[r2SCAN+U+rVV10] TlMgVCl6 (#15): total spin moment = 2.00 μB/formula unit
[r2SCAN+rVV10] Pb2CdWO6 (#8): total magnetic moment = 0.00 μB per formula unit
[r²SCAN] CrFe2Ni (P4/mmm): net magnetic moment = 1.89 μB per formula unit
[LDA (VWN)] AuFeTe2 (#164): magnetic moment per formula unit = 0.00 μB
[HSE06] Fe14AlSn (#65) (remark: another spin order may be lower): net moment = 37.88 μB/formula unit
[r²SCAN] Ti6MoCo5 (Cmmm): total magnetic moment per formula unit = 3.09 μB
[PBE+U] NaLi3Mn2F12 (#147) (remark: another spin order may be lower): magnetic moment = 5.99 μB/formula unit
[r2SCAN+rVV10] Nb5Se2 (#139): total magnetic moment = 0.00 μB per formula unit